First-principles data

With r²SCAN, we obtain for ScRh2Ga3 (Cmcm) a cell volume V of 391.4 Å³ and a number of formula units Z of 4. With PBEsol, we obtain for CaAg$_2$Ga$_3$ (P6/mmm) a cell volume V (Z = 1) of 112.6 Å³. With r²SCAN+rVV10, we obtain for Pb$_2$ZrTiO$_6$ (P4/mmm) a cell volume V of 131.6 Å³, a number of atoms in the cell of 10 and a volume per atom of 13.16 Å³. With optB88-vdW, we obtain for O (I4/mmm) a cell volume V (4 atoms) of 42.19 Å³. Calculations on P$_2$O$_3$ (Fdd2) with PBEsol (remark: doubtful) yield a cell volume V of 721.3 Å³ and a number of formula units Z of 8. Calculations on Si2CGe (Pmn21) with PET-OMAD-S (machine-learned potential) yield a cell volume V of 117.4 Å³, a number of atoms in the cell of 8 and a volume per atom of 14.68 Å³. With r²SCAN, we obtain for NiFeSe$_2$ (P4/nmm) a cell volume V (Z = 2) of 165.8 Å³. With EAM (force field), we obtain for TiNiCu (I4mm) (remark: doubtful: it relaxed to a cell whose proportions differ from the given one's by over 8%) a cell volume V (6 atoms) of 81.09 Å³ and a volume per atom of 13.52 Å³. Calculations on Y$_6$NiSn$_2$ (P$\bar{6}$2m) with r²SCAN yield a cell volume V (Z = 1) of 246.7 Å³. With r²SCAN, we obtain for hexagonal Gd$_2$O$_3$ a cell volume V (5 atoms) of 71.00 Å³ and a volume per atom of 14.20 Å³. With PET-OMAD-S (machine-learned potential), we obtain for NaAgS (F-43m) a cell volume V (Z = 4) of 238.6 Å³. Calculations on Mn$_5$Pt (P$\bar{6}$2m) with OFR2 yield a cell volume V (6 atoms) of 66.73 Å³. With PET-MAD-S 1.6 (machine-learned potential), we obtain for Li2GaF5 (P4/mmm) a cell volume V (8 atoms) of 106.7 Å³. Calculations on Ir$_5$Al$_6$ (Immm) with SevenNet-0 (machine-learned potential) yield a cell volume V (Z = 2) of 324.2 Å³. Calculations on ordered SrS$_{0.8}$Te$_{0.2}$ (I4/m) with r²SCAN yield a cell volume V (20 atoms) of 592.4 Å³. With r²SCAN, we obtain for C1b MnNiSb a cell volume V of 204.4 Å³, a number of formula units Z of 4 and a volume per atom of 17.03 Å³. Calculations on ordered In$_{0.5}$Al$_{0.5}$Te (Cm) with r²SCAN yield a cell volume V of 525.0 Å³, a number of atoms in the cell of 16 and a volume per atom of 32.81 Å³. Calculations on Ta$_6$W$_5$Nb (Immm) with PBEsol yield a cell volume V of 400.3 Å³ and a number of formula units Z of 2. Calculations on HfZrS (C2/m) with r²SCAN yield a cell volume V (Z = 4) of 237.7 Å³. Calculations on Mg2Cu3PtZn6 (Imm2) with r²SCAN yield a cell volume V (Z = 2) of 361.6 Å³. Calculations on tavorite Fe(SO$_4$)F (C2/c) with r²SCAN+U yield a cell volume V of 344.4 Å³ and a number of formula units Z of 4. With MACE-MPA-0+D3(BJ) (machine-learned potential), we obtain for HSbS2 (C2/m) a cell volume V of 344.7 Å³ and a number of atoms in the cell of 16. With HSE12s, we obtain for W$_3$Ta$_2$TiAl$_2$ (Pm) a cell volume V of 127.8 Å³, a number of formula units Z of 1 and a volume per atom of 15.98 Å³. With r²SCAN, we obtain for K$_2$BaTa$_2$O$_7$ (I4/mmm) a cell volume V of 353.4 Å³ and a number of formula units Z of 2.